We ran G0W0@HSE06 on Ag2RuCO2F6 [P-1, triclinic] (start: HSE06) and found that its CBM exchange splitting (G0W0, HSE06 starting point) is 0.00 eV and its energy separation between spin-up and spin-down valence band maxima from one-shot GW on HSE06 is 0.00 eV.